DFT results

1. orthorhombic SnBa<sub>2</sub>S<sub>4</sub> [Ama2]: r2SCAN+rVV10 and r2SCAN electron Frohlich coupling 2.13, electron polaron binding 56 meV, electron polaron mass 0.85 m_e, hole Frohlich coupling 2.93, hole polaron binding 78 meV, hole polaron mass 2.2 m_e
2. Ni5O6 [C2/m], at 600 K: r2SCAN+U lattice thermal conductivity (a) 5.6 W/(m K), lattice thermal conductivity (b) 5.7 W/(m K), lattice thermal conductivity (c) 5.5 W/(m K)
3. In2Ga2BN5 [I-4m2]: MACE-MPA-0 (machine-learned potential) formation energy -0.1 eV per atom
4. tetragonal Zn<sub>3</sub>Pd<sub>4</sub>Ti [I4/mmm]: r²SCAN density 9.74 g/cm³, energy above competing phases 7 meV/atom, cohesive energy 3.80 eV/atom, states at Fermi level 0.27 per eV per atom